crystal & space group & method & unit cell volume [Å³] & number of formula units Z \\
\hline
KLiCu2Br4 & I222 & PET-OMAD-S (machine-learned potential) & 426.5 & 2 \\